DFT results

compound  functional  result
Fm-3m CoSi2(111) on P-3m1 CaO2H2(0001)  r²SCAN+rVV10  d_min (film–substrate) 2.85 Å; interface dipole 0.70 eV
4H SiC(11-20) on trigonal SiO₂(10-10)  r²SCAN+rVV10  d_min (film–substrate) 1.65 Å
Cmcm InPO4(011) on Cmc21 K2S3(010)  r²SCAN+rVV10  d_min (film–substrate) 2.49 Å; interface dipole 1.57 eV
tetragonal Ti₅Si₄(001) on tetragonal Ba₂ZrO₄(001)  r²SCAN+rVV10  d_min (film–substrate) 1.91 Å; interface dipole 3.16 eV
fcc Pd(111) on tetragonal AgInSe₂(101)  r²SCAN+rVV10  d_min (film–substrate) 2.36 Å; interface dipole 0.21 eV
marcasite-type CuSe₂(010) on rhombohedral CaPtF₆(01-12)  r²SCAN+rVV10  d_min (film–substrate) 2.20 Å; interface dipole 0.28 eV
P63/mmc Nd(0001) on R-3m ScAlCO(11-20)  r²SCAN+rVV10  d_min (film–substrate) 2.43 Å; interface dipole -0.00351 eV
TaN(11-20) (P-62m) on rhombohedral GeTe(11-20)  r²SCAN+rVV10  d_min (film–substrate) 2.03 Å
trigonal SiO₂(10-10) on cubic ZnS(110)  r²SCAN+rVV10  d_min (film–substrate) 1.83 Å
cubic MgAl₂O₄(100) on L-Mg₂NF(001)  r²SCAN+rVV10  d_min (film–substrate) 1.91 Å
cubic Cu₃NbSe₄(100) on orthorhombic Cs₂Se₃(010)  r²SCAN+rVV10  d_min (film–substrate) 2.29 Å
SiO₂(100) (P4₁2₁2) on cation-ordered rock-salt Li₃NbO₄(110)  r²SCAN+rVV10  d_min (film–substrate) 1.62 Å
C49 ZrSi₂(010) on tetragonal Zr₃GeO₈(001)  r²SCAN+rVV10  d_min (film–substrate) 2.14 Å
trigonal Pr₂O₂Se(01-11) on sulvanite-type Cu₃VSe₄(100)  r²SCAN+rVV10  d_min (film–substrate) 2.25 Å
cubic ScPt(110) on cubic SiGe(110)  r²SCAN+rVV10  d_min (film–substrate) 2.43 Å; interface dipole -1.04 eV
α-Al(110) on tetragonal AlInAs₂(112) [zincblende (110)]  r²SCAN+rVV10  d_min (film–substrate) 2.45 Å; interface dipole -0.47 eV